Calculated properties

At the HSE06 level, RuRbCl6 in Cccm, no. 66 shows a calculated direct gap Eg^dir of 1.81 eV.

According to HSE06, rhodium vanadate (RhVO4) in I41md, no. 109 has a calculated direct gap Eg^dir of 1.38 eV and a calculated fundamental gap including spin–orbit effects of 1.33 eV.

According to HSE06, Al2CdSiAs4 in I-4, no. 82 has a calculated direct gap Eg^dir of 1.63 eV and a calculated fundamental gap including spin–orbit effects of 1.53 eV.

According to r²SCAN, AgCs2F8 in C2/m, no. 12 has a calculated direct gap Eg^dir of 0.73 eV.

According to HSE06, OsCuTlBr6 in P312, no. 149 has a calculated direct gap Eg^dir of 0.65 eV.

At the r2SCAN+rVV10 level, C11H8Cl2CuN2O in P-1 shows a calculated direct gap Eg^dir of 1.54 eV.

At the r²SCAN level, LiCu2F6 in P42/mnm shows a calculated direct gap Eg^dir of 0.42 eV.

At the HSE06 level, RuZnTeO6 in P42nm, no. 102 shows a calculated direct gap Eg^dir of 2.33 eV.